## SnIn3 (100) (P4/mmm), 2 In termination above InSn
r2SCAN results
workfunction: 4.05 eV

## L10 AuCu (P4/mmm), (101) surface, 19.9 Å film
HLE17 results
workfunction: 5.25 eV

## Zr5GaSn3 (P63/mcm), (0001) surface, ending in Zr2Ga over Zr3Sn3
r2SCAN results
workfunction: 3.20 eV

## InZnIr (210) (Pnma)
r2SCAN results
workfunction: 4.41 eV

## ZrAgAl (P-62m), (10-10) surface, 5.9 Å film
r²SCAN+SOC results
workfunction: 3.76 eV

## InPtLi2 (100) (F-43m), LiIn termination above LiPt
r2SCAN results
workfunction: 3.48 eV

## C14 Laves phase Tc2Tb (10-11), a half-occupied layer of Tc termination above TbTc
r2SCAN results
workfunction: 2.97 eV

## Al3Ag2Sr (0001) (P6/mmm), SrAg2 termination above 3 Al
r2SCAN results
workfunction: 3.58 eV